First-principles data

HSE06 hybrid DFT run on actinium scandium aluminum oxide (Ac2ScAlO6) (C2/m) finished: calculated least direct gap = 5.56 eV
r2SCAN meta-GGA run on Li2TaNbS4 (P-6m2) finished: energy above hull = 0.0 meV/atom, cohesive energy = 5.15 eV/atom, density = 5.48 g/cm³, formation energy with spin-orbit coupling = -1.472 eV/atom
HSE06 hybrid DFT run on Cs4Y3ScSe8 (R-3m) finished: calculated band gap with spin-orbit coupling = 2.32 eV
r2SCAN meta-GGA run on intermetallic ScPd5Au6 (Immm) finished: nearest neighbours (Sc–Pd) = 2.79 Å, nearest neighbours (Pd–Au) = 2.80 Å
r2SCAN+U run on nickel manganese oxide (Ni2Mn3O8) (C2/m) finished: elastic constant (C11) = 216 GPa, elastic constant (C12) = 84.6 GPa, elastic constant (C13) = 99.8 GPa, elastic constant (C22) = 379 GPa, elastic constant (C23) = 111 GPa, elastic constant (C33) = 328 GPa
r2SCAN meta-GGA run on intermetallic Pt13Ag3 (Amm2) finished: calculated band gap with spin-orbit coupling = 0.00 eV
r2SCAN meta-GGA run on intermetallic HoPdGa (Pnma), (100) surface, terminated by Ho over Ga finished: surface energy = 1.43 J/m²
PBEsol+DMFT at 600 K run on barium manganese tetrafluoride (Cmc21) finished: magnetic ions' share of the states at the poorer edge of the gap by DMFT, taken as 0 if there is no gap or a wide band sets it = 0.00 %
HSE06 hybrid DFT run on AuPd2InSn2 (P-3m1), (10-10) surface, 7.9 Å film (remark: doubtful) finished: density of states within about 0.2 eV of the Fermi level = 0.275 states/eV per atom
r2SCAN meta-GGA run on HfZr3As2P2 (P3m1) finished: shear modulus = 83.0 GPa, Young's modulus = 207 GPa, Poisson ratio = 0.25, density = 7.15 g/cm³, hydrostatic bulk modulus = 137 GPa, universal anisotropy index = 0.60
r2SCAN meta-GGA run on lanthanum aluminum ruthenium oxide (LaAlRu2O6) (R3) finished: energy of formation = -2.18 eV per atom
r2SCAN meta-GGA run on lanthanum molybdenum ruthenium phosphide (LaMoRuP2) (I-4m2) finished: volume = 18.2 Å³ per atom